Calculated properties

Within HSE06, YCuTeS (P2$_1$/c, no. 14) is found to have a computed minimum direct energy gap of 1.13 eV, a computed band gap in the presence of spin-orbit coupling of 0.99 eV and a computed direct band gap with SOC of 0.99 eV. AlNbCl$_8$ (C2/m, no. 12) was studied in HSE06, where its computed minimum direct energy gap equals 3.33 eV and its computed band gap in the presence of spin-orbit coupling equals 3.25 eV. Within r2SCAN+U+rVV10, Ba$_2$VI$_6$ (P2$_1$/c, no. 14) is found to have a computed minimum direct energy gap of 2.87 eV and a computed band gap in the presence of spin-orbit coupling of 2.83 eV. AgGa(SO4)2 (C2/m) was studied in GW (G0W0@r2SCAN), where its computed minimum direct energy gap equals 6.53 eV, its Z factor at the valence band edge equals 0.81, its Z(CBM) equals 0.86, its computed band gap in the presence of spin-orbit coupling equals 6.22 eV and its computed direct band gap with SOC equals 6.43 eV. Within HSE06, In$_7$Te$_{10}$ (R32, no. 155) is found to have a computed minimum direct energy gap of 1.73 eV. Within HSE06, KMgAuSe2 (Cmme) is found to have a computed minimum direct energy gap of 2.89 eV, a computed band gap in the presence of spin-orbit coupling of 2.69 eV and a computed direct band gap with SOC of 2.74 eV. In$_7$IrVO$_8$ (F-43m, no. 216) was studied in HSE06, where its computed minimum direct energy gap equals 1.85 eV and its computed band gap in the presence of spin-orbit coupling equals 1.78 eV. TlV3O8 (P2/c) was studied in HSE06, where its computed minimum direct energy gap equals 2.03 eV. Within HSE06, VF$_4$ (Pmna, no. 53) is found to have a computed minimum direct energy gap of 4.01 eV. La$_2$ZnO$_2$Te$_2$ (P-4m2, no. 115) was studied in HSEsol, where its computed minimum direct energy gap equals 2.66 eV, its computed band gap in the presence of spin-orbit coupling equals 2.12 eV, its density equals 6.52 g/cc and its energy relative to the most stable decomposition products equals 28 meV per atom. Within HSE06, NaTa$_3$Ir$_3$CuSn$_2$Sb$_2$ (R3m, no. 160) is found to have a computed minimum direct energy gap of 1.20 eV. Within r2SCAN+U, Na$_2$Mn$_3$Cl$_8$ (R-3m, no. 166) is found to have a computed minimum direct energy gap of 4.19 eV. KNiPaS$_4$ (P-1, no. 2) was studied in HSE06, where its computed minimum direct energy gap equals 2.16 eV and its computed band gap in the presence of spin-orbit coupling equals 2.14 eV. As measured, Na2MoO4 (Fd-3m) has an optical gap of 4.57 eV (absorption edge from [F(R)hv]^2 plot, UV-Vis diffuse reflectance). Within r2SCAN0, spinel Na$_2$MoO$_4$ is found to have a computed minimum direct energy gap of 7.30 eV. Na$_3$Nd$_2$PmTe$_6$ (C2/m, no. 12) was studied in HSE06 (remark: 4f levels left out), where its computed minimum direct energy gap equals 2.27 eV, its computed band gap in the presence of spin-orbit coupling equals 1.42 eV and its computed direct band gap with SOC equals 2.14 eV. CsNpVI$_6$ (P312, no. 149) was studied in r2SCAN+U+rVV10, where its computed minimum direct energy gap equals 1.88 eV. Within r2SCAN+rVV10, Rb$_{11}$O$_5$I (C2/m, no. 12) is found to have a computed minimum direct energy gap of 0.78 eV and a computed band gap in the presence of spin-orbit coupling of 0.65 eV. MnSiN$_2$ (Pmc2$_1$, no. 26) was studied in HSE06, where its computed minimum direct energy gap equals 3.59 eV. Within HSE06, Na$_2$YNpSe$_4$ (P2/m, no. 10) is found to have a computed minimum direct energy gap of 1.62 eV. Within HSE06, HfGeO$_4$ (I4$_1$/amd, no. 141) is found to have a computed minimum direct energy gap of 6.26 eV, a computed band gap in the presence of spin-orbit coupling of 6.26 eV and a computed direct band gap with SOC of 6.26 eV. KNa$_4$GeAs$_3$ (Pnma, no. 62) was studied in r2SCAN+rVV10, where its computed minimum direct energy gap equals 0.87 eV. Within HSE06, MgZnHfO$_4$ (Imma, no. 74) is found to have a computed minimum direct energy gap of 5.07 eV, a computed band gap in the presence of spin-orbit coupling of 5.06 eV and a computed direct band gap with SOC of 5.06 eV. Na$_2$Pu$_2$O$_7$ (C2/m, no. 12) was studied in HSE06, where its computed minimum direct energy gap equals 1.87 eV. Sr3Ca3SnS8 (R-3m) was studied in HSE06, where its computed minimum direct energy gap equals 2.09 eV, its computed band gap in the presence of spin-orbit coupling equals 2.05 eV and its computed direct band gap with SOC equals 2.05 eV.